{"compound": "MgCdGe2As4", "space_group": "I-4", "system": "Er on Cd's site", "method": "r²SCAN+rVV10 with HSE06 band edges", "remark": "4f levels left out", "(+/0) thermodynamic transition level above the valence band edge [eV]": 1.10, "donor ionization energy (+/0) [eV]": 0.01}
{"compound": "TlCuZrS3", "space_group": "#63", "method": "r2SCAN", "shortest Cu–S bond length [angstrom]": 2.28, "shortest Zr–S bond length [angstrom]": 2.59, "shortest Tl–S bond length [angstrom]": 3.20}
{"compound": "Si(111)/TiSi2 interface, with segregated Ge", "method": "r²SCAN with HSE06 band edges", "remark": "this method failed its lab check", "φBn [eV]": 0.45, "φBp [eV]": 0.67}
{"compound": "Ru4Co2PdNi", "space_group": "#38", "system": "cell parameters taken from Fe4Co2PdNi", "method": "r2SCAN", "remark": "doubtful: it relaxed to a cell whose proportions differ from the given one's by over 8%", "D(E) averaged from about 0.2 eV below to about 0.2 eV above EF [states/eV per atom]": 1.009, "spin polarisation near the Fermi level [%]": 5.34, "highest spin magnetic moment among all atomic sites [μ_B]": 1.720}